Simulation summary

Q: What does r2SCAN+rVV10 give for Cs2BaIn2I6 (space group C2/m)?
A: The occupation n_5p per In atom is 1.2, the occupation n_5p per I atom is 5.6 and the centre of gravity of the occupied I 5p states with respect to the top of the valence band is -1.66 eV.

Q: What does HSE06 give for F substituting for Te in HgCdTe$_2$ (space group P3m1) (site 1a at 0 0 0.37)?
A: The transition level ε(+1/0) measured from the VBM is 0.61 eV and the transition level ε(+1/0) measured down from the CBM is 0.00 eV.

Q: What does r²SCAN give for Zr$_2$Pd$_2$InSb (space group I$\bar{4}$2d)?
A: The elastic modulus c$_{11}$ is 192 GPa, the elastic modulus c$_{12}$ is 92.9 GPa, the elastic modulus c$_{13}$ is 93.3 GPa, the elastic modulus c$_{33}$ is 187 GPa, the elastic modulus c$_{44}$ is 64.6 GPa and the elastic modulus c$_{66}$ is 64.4 GPa.

Q: What does r²SCAN give for CuAgGa (space group P4/nmm)?
A: The E$_{form}$ is -0.01 eV per atom.

Q: What does r2SCAN+U give for CsFePO$_4$·6H$_2$O (space group P1)?
A: The occupation n_5p per Cs atom is 6.0, the centre of gravity of the occupied Cs 5p states with respect to the top of the valence band is -8.19 eV, the occupation n_3d per Fe atom is 6.2, the centre of gravity of the occupied Fe 3d states with respect to the top of the valence band is -3.18 eV, the occupation n_1s per H atom is 0.4 and the centre of gravity of the occupied H 1s states with respect to the top of the valence band is -8.85 eV.

Q: What does r²SCAN give for the (001) surface of UPb (space group I41/amd) (ending in UPb over UPb)?
A: The surface energy per unit area is 0.67 J/m^2.

Q: What does LDA give for Li4ReWS6 (space group R-3) (1 + 1 superlattice)?
A: The calculated bandgap energy is 0.00 eV.

Task: estimate the PBEsol result for Ru (-1% uniaxial strain along [1-100]) (remark: doubtful: the k-mesh, or the interpolation on it, may be too coarse).
Answer: lowest zone-center optical phonon frequency (negative if imaginary) 198.6 cm^-1

Q: What does r²SCAN give for CrRh$_4$ (space group I4/m) (remark: without LO-TO splitting)?
A: The highest phonon wavenumber at q = 0 (without LO–TO splitting) is 221 cm^-1.

Task: estimate the r2SCAN with HSE06 band edges result for Al substituting for Mg in MgTe$_2$O$_5$ (space group Pbcn) (in the growth that favours it most).
Answer: formation energy E$_f$ of the defect with charge +1 for a Fermi level at the top of the valence band -0.75 eV and formation energy E$_f$ of the defect with charge -1 for a Fermi level at the top of the valence band 4.41 eV

Task: estimate the PBEsol result for a (100)-oriented surface of Y$_3$PSb$_2$ (space group I4/mmm) (8.4 Å film).
Answer: surface energy per unit area 1.17 J/m^2

Q: What does r²SCAN give for Ta$_4$Cr (space group I4/m)?
A: The elastic shear modulus is 58.4 GPa, the E is 160 GPa, the Poisson's ratio is 0.37, the ρ is 15.3 g/cm3, the bulk modulus of elasticity is 210 GPa and the A^U is 0.13.

Q: What does r2SCAN+rVV10 give for glassy Bi$_2$O$_3$-La$_2$O$_3$-SiO$_2$ (molar ratio 53.5:21.9:24.6) (remark: a learned potential made the glass)?
A: The mass density is 7.285 g/cm3, the E is 49.170 GPa, the cation coordination number (mean) is 5.234, the average distance between bonded atoms is 2.268 Å and the ΔE$_{form}$ is -2.189 eV per atom.

Task: estimate the LDA result for La$_2$AgAl$_7$ (space group P4mm) (remark: doubtful: the average over energy may be far from the value at the Fermi level itself, and can even change the other way).
Answer: DOS near E$_F$ (about ±0.2 eV) 0.380 states/eV per atom

Q: What does r²SCAN give for Cr$_2$RhPt$_9$ (space group P4/mmm)?
A: The mean atomic volume is 14.9 Å³ per atom.

Q: What does r²SCAN give for a (101)-oriented surface of Sc$_5$Se$_7$ (space group C2/m) (outermost layer Se, subsurface Se, Se and Sc)?
A: The outward displacement of the outermost Se atoms relative to the slab centre is -0.19 Å.

Q: What does HSE06 give for Y2Ag5F12 (space group C2/m)?
A: The largest absolute integrated magnetization in any Ag atomic sphere is 0.54 μ_B.

Task: estimate the r2SCAN with spin–orbit coupling result for Ti$_2$MnPd$_9$ (space group P4/mmm).
Answer: m$_L$(Ti) with spins along the c direction 0.003 μ_B and μ$_{orb}$ of Ti (spins ∥ a) 0.001 μ_B

Q: What does r2SCAN+rVV10 give for CsAuBr6 (space group #2)?
A: The elastic modulus c$_{45}$ is 4.1 GPa, the elastic modulus c$_{46}$ is -0.8 GPa and the elastic modulus c$_{56}$ is 2.4 GPa.

Q: What does r²SCAN give for LuCuZnSe3 (space group R3m)?
A: The calculated bandgap energy is 1.38 eV.

Task: estimate the r2SCAN+rVV10 with HSE06 band edges result for chalcopyrite CuInTe$_2$(110) deposited on rhombohedral KTbS$_2$(10$\bar{1}$4) (remark: 4f levels left out).
Answer: barrier height for holes going from CuInTe$_2$ to KTbS$_2$ 1.70 eV and barrier height for electrons going from KTbS$_2$ to CuInTe$_2$ -0.61 eV

Q: What does r²SCAN give for Hf6P2N (space group C2/m)?
A: The Hf 5d partial density of states at the Fermi level per eV per Hf atom is 0.56, the P 3p partial density of states at the Fermi level per eV per P atom is 0.056 and the N 2p partial density of states at the Fermi level per eV per N atom is 0.063.

Q: What does SevenNet-l3i5 (machine-learned potential) give for Au$_6$Cu (space group P4/mmm)?
A: The E$_{form}$ is 0.05 eV per atom.

Q: What does r2SCAN+rVV10 give for C$_{18}$H$_{12}$N$_2$O$_2$ (space group P$\bar{1}$)?
A: The occupation n_2p per C atom is 2.7, the centre of gravity of the occupied C 2p states with respect to the top of the valence band is -5.55 eV, the occupation n_1s per H atom is 0.6, the centre of gravity of the occupied H 1s states with respect to the top of the valence band is -6.73 eV, the occupation n_2p per O atom is 4.6 and the centre of gravity of the occupied O 2p states with respect to the top of the valence band is -4.23 eV.

Q: What does r²SCAN give for Zn$_2$SiO$_4$ phase III (+1% biaxial strain in the (010) plane, other dimensions held)?
A: The strain energy E$_s$ is 1.490 meV/atom and the mean in-plane stress σ$_∥$ (positive = tensile) is 1.917 GPa.

Q: What does r²SCAN give for perovskite SrHfS3 (space group Pnma)?
A: The avg. on-site spring constant k of Sr is 69 N/m, the avg. on-site spring constant k of Hf is 170 N/m and the avg. on-site spring constant k of S is 112 N/m.

Task: estimate the r²SCAN result for La$_3$Sc (space group Pm$\bar{3}$m).
Answer: K$_0$ 30 GPa

Q: What does r2SCAN with HSE06 band edges give for a S vacancy in Zn$_4$Se$_3$S (space group P$\bar{4}$3m) (in the growth that favours it most) (remark: further charges may be stable)?
A: The defect formation energy with E$_F$ halfway between the VBM and CBM is 1.73 eV.

Q: What does r²SCAN give for BiMgIO6 (space group P312)?
A: The K$_0$ is 130 GPa.

Task: estimate the r2SCAN with hybrid band edges result for an a-Mg$_{0.7}$Hf$_{0.3}$O$_{1.3}$/ML MoS$_2$ stack (remark: a learned potential made the glass; this method failed its lab check).
Answer: conduction band offset (CBO, Mg$_{0.7}$Hf$_{0.3}$O$_{1.3}$ minus MoS$_2$) 3.022 eV and valence band offset (VBO, barrier for holes from MoS$_2$ into Mg$_{0.7}$Hf$_{0.3}$O$_{1.3}$) 0.886 eV

Q: What does r2SCAN+rVV10 with HSE06 band edges give for P on S's site in 2H-SnS2 (space group P-3m1) (remark: further charges may be stable)?
A: The transition level ε(+3/−1) measured from the VBM is 1.28 eV and the transition level ε(+3/−1) measured down from the CBM is 1.04 eV.

Q: What does r2SCAN+U give for BaCaCuO$_3$ (space group C2/m)?
A: The Ca quadrupolar coupling constant C$_Q$ (absolute value) is 0.784 MHz, the highest ν$_{NQR}$(Ca) is 0.165 MHz, the Cu-site V$_{zz}$ is 1.20 ×10²¹ V/m², the EFG asymmetry parameter η at the Cu site is 0.96, the Cu quadrupolar coupling constant C$_Q$ (absolute value) is 6.39 MHz and the highest ν$_{NQR}$(Cu) is 3.65 MHz.